Calculated properties

## zirconium antimonide (Zr4Sb3) (No. 220)
r2SCAN results
mean Bader charge (Zr): 1.18 e
mean Bader charge (Sb): -1.57 e

## BiCrBr6 (C2)
HSE06 results
electron effective mass: 1.59 m_e

## thallium silver gold telluride (Tl2AgAuTe2) (No. 187)
r2SCAN+rVV10 results
reflectance (450 nm): 45 %
reflectance (550 nm): 44 %
reflectance (633 nm): 42 %
reflectance (650 nm): 41 %

## Au(001) on ZnF2(110) (rutile structure)
r2SCAN+rVV10 with HSE06 band edges results
electron barrier: 1.36 eV

## Pd-Mg compound Pd5Mg (No. 189)
HSEsol results
volume: 15 Å³/atom

## olivine cobalt orthosilicate
RPBE results
spin moment of Co: 2.50 μB
measured: ordered moment 3.35 μB (single crystal, for Co, 2.5 K, Co2 (4c) site, neutron diffraction)

## CaNiCoO(PO4)2 (Pm)
r2SCAN+U results
mean Bader charge (Ca): 1.68 e
mean Bader charge (Ni): 1.46 e
mean Bader charge (Co): 1.83 e
mean Bader charge (P): 3.88 e
mean Bader charge (O): -1.41 e

## Zn2SnGeP4 (I-4), holes
r2SCAN+SOC results
Seebeck coefficient at 900 K (doping 1e+18 per cm³): 682 μV/K
Seebeck coefficient at 900 K (doping 1e+19 per cm³): 485 μV/K
Seebeck coefficient at 900 K (doping 1e+20 per cm³): 290 μV/K
Seebeck coefficient at 900 K (doping 1e+21 per cm³): 118 μV/K

## Cs2RbVCl6 (Fm-3m)
HSE06 results
calculated least direct gap: 3.16 eV

## Ir-Cu-Ag compound IrCu4Ag (No. 156), [11-20] axis strained uniaxially by +2%
BEEF-vdW results
remark: doubtful: the average over energy may be far from the value at the Fermi level itself, and can even change the other way
density of states within about 0.2 eV of the Fermi level: 0.564 states/eV per atom

## scandium magnesium niobium carbide (Sc2MgNbC) (No. 123)
r2SCAN results
field gradient Vzz (Sc): -8.22 ×10²¹ V/m²
field gradient's asymmetry (Sc): 0.40
quadrupole coupling size (Sc): 43.7 MHz
highest NQR line (Sc): 9.21 MHz
field gradient Vzz (Mg): -0.09 ×10²¹ V/m²
field gradient's asymmetry (Mg): 0.00

## CaRhIn4 (Pmma)
r2SCAN results
remark: metallic, and in good metals electrons carry most of the heat
electronic thermal conductivity by Wiedemann Franz at 300 K: 40 W/(m K)
bulk over shear modulus: 1.78
longitudinal sound speed: 4.06 km/s
transverse sound speed: 2.30 km/s
mean sound speed: 2.56 km/s
Debye temperature: 268 K
minimum lattice thermal conductivity: 0.60 W/(m K)